DFT results

- CrVO4-type thallium(III) phosphate: r2SCAN+rVV10 B0 77 GPa
- SrP in P-62m: PBEsol B0 49 GPa
- thallium lead iodide in Pm-3m, #221: r2SCAN B0 18 GPa
- FeNiB2 in Pmc21, no spin: r2SCAN B0 312 GPa
- Ag3Cu3Sn2 in P-6m2, #187: r2SCAN B0 102 GPa
- BaCuZnAs2 in Cccm: r2SCAN B0 59 GPa
- lithium orthoniobate in Pmn21, #31: r2SCAN B0 63 GPa
- Ti2NbRu3 in P4/mmm, #123: PBEsol B0 242 GPa
- PtCuAl in P3m1, #156: r2SCAN B0 165 GPa
- TaMo2B6 in R-3m: PET-OMAD-S (machine-learned potential) B0 287 GPa
- Rb3AuPb2Sn2 in Pmmn, #59: r2SCAN+rVV10 B0 17 GPa
- cooperite (platinum(II) sulfide), at 3 gigapascals: PBEsol B0 163 GPa
- SmRu2SiC in Cmcm, #63: PBE B0 180 GPa
- MnFePtNi5 in Pmmm, #47: SevenNet-0 (machine-learned potential) B0 160 GPa
- Ti2AlB6 in R-3m, #166: PET-OMAD-S (machine-learned potential) B0 228 GPa
- zinc-blende beryllium telluride, at 6 gigapascals: LDA B0 88 GPa [expt.: BeTe (F-43m) at ambient pressure: bulk modulus 66.8 GPa]
- zinc-blende indium phosphide, under biaxial strain of -0.75% in the (111) plane: PBEsol B0 70 GPa [expt.: unstrained InP (F-43m): bulk modulus 72.7 GPa]
- molybdenum monoarsenide in I41md, #109: PET-OMAD-S (machine-learned potential) B0 189 GPa
- KLi in Pm-3m, #221: PBEsol B0 6 GPa
- manganese nickel nitride antiperovskite: r2SCAN B0 137 GPa
- Li8Se3S in Pm-3m, #221: PBE B0 35 GPa
- rock-salt hafnium carbide, at 12 gigapascals: PBEsol B0 303 GPa [expt.: HfC (Fm-3m) at ambient pressure: bulk modulus 241 GPa (298 K)]
- EuYAl2O6 in Pmn21, #31: r2SCAN B0 205 GPa
- Zn2Ru5Se10S2 in Pca21, #29: r2SCAN B0 129 GPa